With PET-OMAD-S (machine-learned potential), we obtain for CuAl7 [P4/mmm, tetragonal] a conventional cell volume (8 atoms) of 123.1 Å³.

Calculations on PbZrF6 [P2/c, monoclinic] with r²SCAN+rVV10 yield a unit cell volume (16 atoms) of 213.8 Å³ and a volume per atom of 13.36 Å³.

With EAM (force field), we obtain for L12 FeNi3 [Pm-3m, cubic] a unit-cell volume of 41.46 Å³ and a number of formula units Z of 1.

Calculations on La2Ni4CuB4 [C2/m, monoclinic] with r2SCAN yield a unit-cell volume (22 atoms) of 282.7 Å³.

With r2SCAN, we obtain for Co3Cu3H2 [P-3m1, trigonal] a cell volume (8 atoms) of 71.76 Å³ and a volume per atom of 8.970 Å³.

Calculations on Zn4Te3S [P-43m, cubic] with PET-MAD-S 1.6+D3(BJ) (machine-learned potential) yield a cell volume V of 204.7 Å³ and a number of atoms in the cell of 8.

With r2SCAN, we obtain for BaAl2Sn2O8 [P-3, trigonal] a conventional cell volume (Z = 1) of 225.7 Å³.

With PBEsol, we obtain for RaMgSbH [P3m1, trigonal] a conventional cell volume (4 atoms) of 104.2 Å³ and a volume per atom of 26.04 Å³.

With LDA, we obtain for AuAlTiSe4 [I-4, tetragonal] a volume of the unit cell of 328.8 Å³, a number of formula units Z of 2 and a volume per atom of 23.48 Å³.

Calculations on Cd2SeTe [P4/nmm] with r2SCAN yield a unit-cell volume of 206.0 Å³ and a number of formula units Z of 2.

Calculations on Co5B2P [I4/mcm, tetragonal] with PBE yield a cell volume of 292.8 Å³, a number of atoms in the cell of 32 and a volume per atom of 9.150 Å³.

With r2SCAN, we obtain for CsCuPdF6 [C2/c] a unit cell volume of 585.0 Å³ and a number of atoms in the cell of 36.

Calculations on CsRbTl2BrCl5 [Imm2, orthorhombic] with PBEsol yield a cell volume (20 atoms) of 693.6 Å³.

Calculations on V3Mo3N4 [P4mm, tetragonal] with HSE06 yield a unit cell volume (10 atoms) of 101.1 Å³.

With r²SCAN+rVV10, we obtain for In2TeSe5 [P-3m1, trigonal] a unit cell volume of 211.7 Å³ and a number of atoms in the cell of 8.

With MACE-MPA-0 (machine-learned potential), we obtain for perovskite KZnF3 a conventional cell volume (Z = 1) of 70.97 Å³.

With r2SCAN, we obtain for InGa4As4P [Imm2, orthorhombic] a volume of the unit cell of 465.9 Å³ and a number of atoms in the cell of 20.

With HSE12s, we obtain for CaHfIr2Al [I-4m2, tetragonal] a volume of the conventional unit cell of 199.4 Å³ and a number of formula units Z of 2.

With PBE, we obtain for NiSiC [F-43m] a unit-cell volume of 129.7 Å³ and a number of atoms in the cell of 12.

Calculations on AgSn [P4/nmm, tetragonal] with MACE-MPA-0 (machine-learned potential) yield a volume of the unit cell (Z = 2) of 92.23 Å³ and a volume per atom of 23.06 Å³.

Calculations on Li4Br3Cl [Pm-3m, cubic] with PBE yield a conventional cell volume of 160.1 Å³ and a number of formula units Z of 1.

Calculations on NiPdIr4Si4 [C2/m, monoclinic] with HSE06 yield a unit-cell volume (Z = 2) of 275.3 Å³.

Calculations on Y2TiSiO7 [Cm, monoclinic] with r2SCAN yield a unit cell volume (22 atoms) of 305.2 Å³ and a volume per atom of 13.87 Å³.

With r²SCAN+U, we obtain for Bi7CuNi3AsO24 [Cmme, orthorhombic] a unit cell volume (144 atoms) of 1763 Å³.